Within DFT (r2SCAN), tetragonal Pa2SnSb3 in P-4m2 is found to have a ρ of 9.60 g/cm3, an E_hull (compound itself excluded from the hull) of -12 meV per atom, a cohesive energy of 4.53 eV atom⁻¹ and a N(E_F) of 0.69 per eV per atom.
Within DFT (r2SCAN), rhombohedral MoPt4 in R-3m is found to have a ρ of 19.04 g/cm3, an average nearest-neighbor distance of 2.745 Å, a unit-cell edge length a of 2.773 Å, a lattice parameter c of 34.42 Å and an average of the 12 shortest interatomic distances from the Pt site of 2.795 Å.
TaY metallic glass (atomic ratio Ta:Y = 50:50) was studied in DFT (r2SCAN) (remark: a learned potential made the glass), where its mass density equals 8.819 g/cm3, its mean coordination equals 12.09, its mean bond length ⟨d⟩ equals 3.277 Å and its E_form equals 0.302 eV atom⁻¹.
Within DFT (r2SCAN), monoclinic MgZnSnIrSbO8 in P21 is found to have a ρ of 6.99 g/cm3, an E_hull (compound itself excluded from the hull) of 91 meV per atom and a cohesive energy of 4.65 eV atom⁻¹.
cubic Ba4YBi3O12 in Im-3m was studied in DFT (r2SCAN), where its ρ equals 7.40 g/cm3.
Within DFT (PBEsol), cubic TiOs2Be in Fm-3m is found to have a ρ of 14.19 g/cm3, an E_hull (compound itself excluded from the hull) of 257 meV per atom and a N(E_F) of 1.05 per eV per atom.
Within DFT (r2SCAN), PdAg4Au7 in P2/m is found to have a ρ of 15.44 g/cm3, an E_hull (compound itself excluded from the hull) of 10 meV per atom, a cohesive energy of 3.37 eV atom⁻¹ and a N(E_F) of 0.28 per eV per atom.
Within DFT (r2SCAN), tetragonal NbCu2 in I4/mmm is found to have a ρ of 8.897 g/cm3, an average nearest-neighbor distance of 2.567 Å, a unit-cell edge length a of 2.719 Å, a lattice parameter c of 11.11 Å and an average of the 12 shortest interatomic distances from the Nb site of 2.749 Å.
DyY3S6 in P21/m was studied in r2SCAN+rVV10, where its ρ equals 4.84 g/cm3 and its E_hull (compound itself excluded from the hull) equals 6 meV per atom.
a-Si-La-Ti-O-N (cation ratio Si:La:Ti = 52:43:5, N/(N+O) = 0.38) was studied in a learned potential, where its mass density equals 4.651 g/cm3, its atomic number density ρ_0 equals 70.303 atoms/nm³ and its average cation coordination equals 5.413.
Within r2SCAN+rVV10, K2TlBiSe3 in P213 is found to have a ρ of 5.47 g/cm3, an E_hull (compound itself excluded from the hull) of 28 meV per atom and a cohesive energy of 3.01 eV atom⁻¹.
Nb6Mn6BeSi3BP in P3 was studied in DFT (r2SCAN), where its ρ equals 6.93 g/cm3, its E_hull (compound itself excluded from the hull) equals 43 meV per atom, its cohesive energy equals 5.29 eV atom⁻¹ and its N(E_F) equals 0.65 per eV per atom.
amorphous Si33S67 was studied in r2SCAN+rVV10 (remark: a learned potential made the glass), where its mass density equals 1.765 g/cm3, its Young modulus equals 11.112 GPa, its mean coordination equals 2.660, its mean bond length ⟨d⟩ equals 2.138 Å and its E_form equals -0.600 eV atom⁻¹.
Within DFT (r2SCAN), orthorhombic Ca3Zn in Cmcm is found to have a ρ of 2.25 g/cm3, an E_hull (compound itself excluded from the hull) of -1 meV per atom, a cohesive energy of 2.07 eV atom⁻¹ and a N(E_F) of 0.96 per eV per atom. Experimentally, Ca3Zn (Cmcm) has a density of 2.2 g/cm³ (Re3B type, X-ray density, X-ray diffraction).
spinel CdCr2O4 in Fd-3m was studied in r2SCAN+U, where its ρ equals 5.81 g/cm3 and its E_hull (compound itself excluded from the hull) equals -42 meV per atom. Measurements on it find a density of 5.89 g/cm³ (spinel, X-ray density).
Within DFT (r2SCAN), orthorhombic Zr3Co3Zn2Hg in Ama2 (Pm ordering, 67% unlike pairs) is found to have a ρ of 8.931 g/cm3, an average nearest-neighbor distance of 2.577 Å, a unit-cell edge length a of 6.682 Å, a b lattice parameter of 12.04 Å and a lattice parameter c of 7.225 Å.
Within DFT (r2SCAN), orthorhombic Ca5Au2Pb4 in Pbam is found to have a ρ of 7.87 g/cm3, an E_hull (compound itself excluded from the hull) of 5 meV per atom, a cohesive energy of 3.30 eV atom⁻¹ and a N(E_F) of 0.46 per eV per atom.
PrZrIr in Pnma was studied in DFT (r2SCAN), where its ρ equals 9.85 g/cm3, its E_hull (compound itself excluded from the hull) equals 24 meV per atom and its N(E_F) equals 0.71 per eV per atom.
Within DFT (r2SCAN), trigonal PtAgC in P3 is found to have a ρ of 12.36 g/cm3, an E_hull (compound itself excluded from the hull) of 45 meV per atom, a cohesive energy of 5.40 eV atom⁻¹ and a N(E_F) of 0.26 per eV per atom.
Within DFT (r2SCAN), Rb4HfO4 in P21/c is found to have a ρ of 4.73 g/cm3, an E_hull (compound itself excluded from the hull) of -73 meV per atom and a cohesive energy of 4.53 eV atom⁻¹.
Within r2SCAN+rVV10, orthorhombic AuAlF8 in Pccn is found to have a ρ of 4.92 g/cm3, an E_hull (compound itself excluded from the hull) of 12 meV per atom and a cohesive energy of 3.60 eV atom⁻¹.
Within r2SCAN+rVV10, a-TiScTaOx (Ti:Sc:Ta = 44:31:25) (remark: a learned potential made the glass) is found to have a mass density of 5.210 g/cm3, a Young modulus of 115.208 GPa, an average cation CN of 5.799, a mean bond length ⟨d⟩ of 2.011 Å and an E_form of -3.369 eV atom⁻¹.
Within r2SCAN+rVV10, a-Si-Mg-O-N (cation ratio Si:Mg = 83:17, N/(N+O) = 0.67) (remark: a learned potential made the glass) is found to have a mass density of 2.87 g/cm3.
Within rev-vdW-DF2, orthorhombic Na2AuBi in Cmcm is found to have a ρ of 7.07 g/cm3 and an E_hull (compound itself excluded from the hull) of -19 meV per atom.